Computed values

At the mBEEF level, TiP-type HfAs (+3% (0001) biaxial strain, out-of-plane dimension fixed) shows a R(589 nm) of 48.85 %, a refractive index at 589 nm of 2.700, an optical extinction coefficient at a wavelength of 589 nm of 2.725, a refractive index at 193 nm of 1.762 and an optical extinction coefficient at a wavelength of 193 nm of 2.500.
At the PBEsol level, Pd2Cu2Sn [C2/m] (+3% biaxial strain in the (001) plane) shows a R(589 nm) of 54.66 %, a refractive index at 589 nm of 1.868, an optical extinction coefficient at a wavelength of 589 nm of 2.873, a refractive index at 193 nm of 1.514 and an optical extinction coefficient at a wavelength of 193 nm of 1.855.
Experimentally, Se (red amorphous) at ambient pressure has a refractive index of 2.92. According to revTPSS, Se [R-3m] (at p = 1.5 GPa) (remark: doubtful: the result may have an error that comes from the set-up or the analysis) has a R(589 nm) of 43.70 %, a refractive index at 589 nm of 3.006 and an optical extinction coefficient at a wavelength of 589 nm of 2.304.
According to TM, Ag₅TiMg₄ [P4/mmm] has a R(589 nm) of 64.91 %, a refractive index at 589 nm of 2.180, an optical extinction coefficient at a wavelength of 589 nm of 3.839, a refractive index at 193 nm of 0.878 and an optical extinction coefficient at a wavelength of 193 nm of 1.508.
At the r²SCAN level, CdSnSeTe [Pmmm] (at p = 2 GPa) shows a R(589 nm) of 48.40 %, a refractive index at 589 nm of 2.879, an optical extinction coefficient at a wavelength of 589 nm of 2.697, a refractive index at 193 nm of 1.195 and an optical extinction coefficient at a wavelength of 193 nm of 1.658.
At the MVS level, In3Ga5N5As3 [Pmm2] shows a R(589 nm) of 21.20 %, a refractive index at 589 nm of 2.687, an optical extinction coefficient at a wavelength of 589 nm of 0.213 and an optical extinction coefficient at a wavelength of 193 nm of 2.141.
At the rev-vdW-DF2 level, TaS₂ [R-3m] (at p = 6 GPa) shows a R(589 nm) of 36.23 %, a refractive index at 589 nm of 1.573, an optical extinction coefficient at a wavelength of 589 nm of 1.802, a refractive index at 193 nm of 2.703 and an optical extinction coefficient at a wavelength of 193 nm of 2.267.
At the r²SCAN level, Pt₂Si₃ [P6₃/mmc] (ε_[11-20] = -0.5%, uniaxial) shows a R(589 nm) of 42.94 %, a refractive index at 589 nm of 2.687, an optical extinction coefficient at a wavelength of 589 nm of 2.290, a refractive index at 193 nm of 2.003 and an optical extinction coefficient at a wavelength of 193 nm of 1.871.